Computed values

compound  space group  method  result
Pd₅Se  P-1  r²SCAN  conventional cell volume 92.28 Å³; number of formula units Z 1; volume per atom 15.38 Å³
L12 Pt₃Sn  Pm-3m  PBEsol  conventional cell volume (4 atoms) 64.28 Å³
cubic barium zirconate  Pm-3m  PBE  conventional cell volume 75.59 Å³; number of formula units Z 1
Rh4GaGeAs2  P1  r²SCAN+rVV10  conventional cell volume (8 atoms) 120.8 Å³; volume per atom 15.10 Å³
LiClO₄ (lithium perchlorate)  R-3  r²SCAN+rVV10  conventional cell volume (hexagonal axes, Z = 6) 505.1 Å³
Ni₂CoO₄ spinel  Fd-3m  r²SCAN  conventional cell volume (56 atoms) 537.0 Å³
Hf3Si4C2Ge5  R3m  PBEsol  conventional cell volume (hexagonal axes, Z = 3) 766.2 Å³
Hg4TaCl6  C2/m  r²SCAN+rVV10  conventional cell volume 577.3 Å³; number of formula units Z 2